{"compound": "BaSe2", "space_group": "C2/c, No. 15", "method": "LDA", "calculated energy band gap [eV]": 0.3}
{"compound": "SrLaAsSe", "space_group": "R3m", "system": "at 600 K", "method": "r2SCAN+rVV10", "third- to second-order force ratio F3/F2 in percent at classical thermal displacements": 25, "percent of heat-carrying phonon scattering due to four-phonon processes": 21, "coherence contribution to lattice thermal conductivity in percent": 2}
{"compound": "SrSnAs2", "space_group": "R-3m", "method": "r2SCAN+rVV10", "incompressibility [GPa]": 60}
{"compound": "Sc2CSb", "space_group": "P63/mmc, No. 194", "system": "(10-10)-oriented surface", "method": "r²SCAN", "workfunction [eV]": 3.7}
{"compound": "WNi4/InGaP2 (001)", "method": "r2SCAN with HSE06 band edges", "remark": "this method failed its lab check", "n-SBH [eV]": 0.71, "p-SBH [eV]": 1.02}
{"compound": "KCu2IBr2", "space_group": "P21/m, No. 11", "method": "r2SCAN+rVV10", "energy above the ground-state hull [meV atom⁻¹]": 12, "cohesive energy per atom [eV per atom]": 3.10, "crystallographic density Dx [g/cc]": 4.61, "SOC-corrected formation energy [eV per atom]": -0.824}
{"compound": "XeF2", "space_group": "Fm-3m, No. 225", "method": "HLE17", "remark": "doubtful: a missing or small moment may come from starting with too little spin, or none", "DOS within ~0.2 eV of EF [states/eV per atom]": 2.375, "mean carrier speed at the Fermi energy [10⁵ m/s]": 1.391}
{"compound": "La3Rh4Si4", "space_group": "Immm, No. 71", "method": "r²SCAN", "incompressibility [GPa]": 127}
{"compound": "BaFe2(P2O7)F2", "space_group": "Pmmn, No. 59", "method": "HSE", "maximum absolute local magnetic moment on Fe (atomic-sphere integration) [μB]": 3.46}
{"compound": "amorphous O45.45Si36.36N18.18", "system": "N vacancy, site average", "method": "HSE", "remark": "this method failed its lab check in oxides; a learned potential made the glass; HSE06 spreads holes too much in silica; often metastable", "(+2/+1) double donor level above the valence band [eV]": -0.03, "(+2/+1) double donor level below the conduction band [eV]": 5.49}
{"compound": "Zr6VSb2", "space_group": "P-62m", "method": "HSE", "DOS within ~0.4 eV of EF [states/eV per atom]": 0.611}
{"compound": "MgRhF6", "space_group": "P312, No. 149", "method": "HSE", "maximum absolute local magnetic moment on Rh (atomic-sphere integration) [μB]": 0.62}